DFT results

LAK gives Br1 Cl6 K1 (C2/m) a calculated smallest valence-to-conduction band gap at the same k-point of 2.479 eV.
r2SCAN meta-GGA predicts that Ir3 La2 Pd1 Sn4 (P4̄m2) has a crystallographic density D_x of 10.7 g/cm3.